Computed values

Task: estimate the DFT-r2SCAN result for monoclinic BaMnSi2S6 in #15 (at 600 K).
Answer: frequency below which heat is carried in 100 nm grains (50%) 51 cm-1 and frequency below which heat is carried in 100 nm grains (90%) 421 cm-1

Q: What does r2SCAN+U give for rhombohedral CrF3 in #167 (at 300 K)?
A: The frequency below which heat is carried in 100 nm grains (50%) is 116 cm-1 and the frequency below which heat is carried in 100 nm grains (90%) is 357 cm-1.